D019 SnFe3; DFT (PBEsol); cell volume V (Z = 2): 105.5 Å³
CoHfSi (space group P4/nmm); r2SCAN meta-GGA; cell volume V (6 atoms): 86.76 Å³
Ga2Cu6TiTa3 (space group Cm); r2SCAN meta-GGA; cell volume V: 342.0 Å³; number of atoms in the cell: 24
NaHg6In (space group Cmmm); r2SCAN meta-GGA; cell volume V (Z = 2): 404.0 Å³
Cu2ZnSiS2Se2 (space group P1); PET-OMat-S (machine-learned potential); cell volume V: 159.9 Å³; number of atoms in the cell: 8; volume per atom: 19.98 Å³
Ga4Pd6Ba (space group P-6m2); r2SCAN meta-GGA; cell volume V: 188.9 Å³; number of atoms in the cell: 11
AgBiP2S6 (space group P-1); r2SCANh; cell volume V (Z = 2): 461.0 Å³; volume per atom: 23.05 Å³
W3S8O (space group Cmmm); HSE06 hybrid DFT; cell volume V (Z = 2): 624.1 Å³; volume per atom: 26.00 Å³
MnZnTe2 (space group P312); DFT (PBE) (remark: not the ground state); cell volume V (Z = 3): 288.9 Å³; volume per atom: 24.07 Å³
Ti3V3Ga2 (space group R32); r2SCAN meta-GGA; cell volume V (hexagonal axes, 24 atoms): 363.6 Å³; volume per atom: 15.15 Å³
ordered Ge0.5Si0.5C (space group P-6m2); DFT-LDA; cell volume V: 57.63 Å³; number of atoms in the cell: 4
Pt2Si (space group Immm); DFT (PBEsol); cell volume V: 85.35 Å³; number of atoms in the cell: 6
Mg7Rb2Te8 (space group P-4m2); r2SCAN+rVV10; cell volume V: 586.2 Å³; number of formula units Z: 1
Cs3ClBr2 (space group P-3m1); r2SCAN-L; cell volume V: 274.3 Å³; number of formula units Z: 1
MgB2C2 (space group Cmce); r2SCAN meta-GGA; cell volume V (80 atoms): 757.6 Å³
Ga4Au4Sr (space group P4/nbm); r2SCAN meta-GGA; cell volume V (18 atoms): 380.0 Å³
ordered Ba0.5Sr0.5ZrO3 (space group Amm2); rigid-ion Morse (force field) (remark: doubtful); cell volume V: 291.5 Å³; number of atoms in the cell: 20
Ni2Po2I (space group R-3m); r2SCAN meta-GGA; cell volume V (hexagonal axes): 365.7 Å³; number of atoms in the cell: 15; volume per atom: 24.38 Å³
AgCuBeGeS4 (space group I-4); CAM-B3LYP+SOC; cell volume V: 302.6 Å³; number of atoms in the cell: 16
Bi3PbPt4HfSc3 (space group P-43m); r2SCAN meta-GGA; cell volume V: 272.0 Å³; number of atoms in the cell: 12; volume per atom: 22.67 Å³
WHfN2 (space group P-6m2); SevenNet-l3i5 (machine-learned potential) (remark: doubtful: it relaxed to a cell whose proportions differ from the given one's by over 8%); cell volume V: 43.90 Å³; number of formula units Z: 1
CrGaTeO6 (space group P42nm); r2SCAN+U; cell volume V (18 atoms): 187.4 Å³
Ba2SbBr (space group R-3m); DFT (PBEsol); cell volume V (hexagonal axes, Z = 3): 485.6 Å³
Li2CsCl3 (space group Pbcn); r2SCAN meta-GGA; cell volume V (Z = 4): 625.0 Å³